Simulation summary

Compound  Space group  Theory  Volume of the unit cell (8 atoms) [Å³]
Al₂SeTe  No. 187  r2SCAN+D3(BJ)  224.0